## Ni1 Si1 V1 (P6̄2m)
r2SCAN meta-GGA results
compression modulus: 187 GPa

## Br1 Cu1 Er1 O6 Te2 (P2₁/c)
r2SCAN meta-GGA results
compression modulus: 54 GPa

## MnGe2 (I4/mcm)
r2SCAN meta-GGA results
compression modulus: 88 GPa

## As1 Au1 Ca1 (P6₃/mmc)
r2SCAN meta-GGA results
compression modulus: 69 GPa

## ZrTa2Ga4 (I4/mmm)
r2SCAN meta-GGA results
compression modulus: 152 GPa

## In1 Na1 Se2 (R3̄m)
r2SCAN meta-GGA results
compression modulus: 44 GPa

## Hf7 O16 Sr2 (R3̄)
r2SCAN meta-GGA results
compression modulus: 197 GPa

## Fe1 Hf5 Mn4 (P4/mmm)
r2SCAN meta-GGA results
compression modulus: 94 GPa